GGA-PBEsol gives CuAgHgSnS4 (I-4) (+0.75% biaxial strain in the (001) plane) (remark: without LO-TO splitting) a highest phonon wavenumber at q = 0 (without LO–TO splitting) of 326 cm-1.
r²SCAN gives BeHfO3 (beryllium hafnium oxide) (#167) a mean linear thermal expansion coefficient at room temperature within the full quasi-harmonic approximation (r2SCAN) of 2.7 ×10⁻⁶ K⁻¹ and a fraction of the positive contribution to thermal expansion canceled by modes with negative Grüneisen parameters at room temperature (r2SCAN) of 13 %.
r²SCAN predicts that intermetallic Sc2Au4ZnAl (#166) has an elastic stiffness C11 of 149 GPa, an elastic stiffness C12 of 121 GPa, an elastic stiffness C13 of 104 GPa, an elastic stiffness C33 of 165 GPa, an elastic stiffness C44 of 16.2 GPa and an elastic stiffness C14 of -3.1 GPa.
r2SCAN+D4 predicts that Cs2SnI6 (Fm-3m) has a calculated band gap E_g of 0.38 eV.